Calculated properties

PNO (Cc) by LDA -> calculated band gap 5.02 eV